DFT-PBEsol run on RuCoPbO6 (space group P312) finished: volume of the conventional unit cell = 107.6 Å³, number of atoms in the cell = 9
r2SCAN+rVV10 run on Li2CuIBr2 (space group Cmc2_1) finished: volume of the conventional unit cell = 614.2 Å³, number of atoms in the cell = 24, volume per atom = 25.59 Å³
r2SCAN+U run on LiMn2OF3 (space group I4mm) finished: volume of the conventional unit cell (14 atoms) = 158.9 Å³
DFT-r2SCAN run on BaMnCoP2 (space group I-4m2) (remark: doubtful: the cells may be in different spin or electronic states, so their differences needn't come from the stated change) finished: volume of the conventional unit cell (10 atoms) = 179.4 Å³